Calculated properties

Q: What does BEEF-vdW give for marcasite chromium diantimonide?
A: The spin moment at the Cr site is 2.86 μ_B.
As measured, CrSb2 (Pnnm) has an ordered moment of 1.94 μB (marcasite/loellingite type, for Cr, 4 K, neutron diffraction).